Computed values

Formula; Space group; observed; Method; Remark; Result
Mg3NiPt2Sn3; P3m1; -; r2SCAN; -; "chroma C* 15; L* 79; CIELAB a* -1; CIELAB yellow-blue coordinate b* 15; minimum ħω_p over polarizations 2.97 eV; total solar absorptance of a smooth, flat surface 38 %"
YUN3; Pnma; -; PBE; -; formation energy -1.4 eV atom⁻¹
KHf2Te6; Amm2; -; r2SCAN+rVV10; -; "ρ 6.91 g/cm³; decomposition energy (negative if stable) 22 meV per atom; cohesive energy of the solid 4.13 eV atom⁻¹; total density of states (TDOS) at E_F 0.12 per eV per atom"
Ga5BAs6; P3m1; -; PBEsol; -; "a-axis length 3.929 Å; lattice parameter c 19.28 Å"
BN; F-43m; band gap 6.36 eV (cubic, indirect); GFN1-xTB (tight binding); -; computed electronic band gap 9.8 eV
HfSiC2; R3m; -; LDA; doubtful: it includes the strain energy of another functional's geometry; formation energy 0.0 eV atom⁻¹
AsPTe2I2; P3m1; -; optB86b-vdW; -; magnetic moment per atom 0.0 Bohr magnetons per atom
Li3NbO4; I-42m; -; r2SCAN+rVV10; -; "ρ 3.30 g/cm³; cohesive energy of the solid 5.48 eV atom⁻¹"
4H-SiC, doped with 10^19.6 cm⁻³ Al and 10^19.8 cm⁻³ Ge, grown at 1525 °C with anion share 1; -; -; VASP (PBEsol); -; "log₁₀ of the valence-band hole concentration in cm⁻³ 18.86; acceptor ionization energy 0.160 eV; dopant chemical potential relative to saturation -0.107 eV"
Na5LiO3; Amm2; -; PBE; -; "ρ 2.48 g/cm³; decomposition energy (negative if stable) 86 meV per atom; cohesive energy of the solid 3.04 eV atom⁻¹"
GeSnO4; Cmmm; -; GW (G0W0@PBE); -; computed E_g^dir 2.235 eV
Cd2HgSSe2; I-4m2; -; PET-OMat-S (machine-learned potential); without LO-TO splitting; maximum zone-center phonon frequency (no LO-TO splitting) 235 1/cm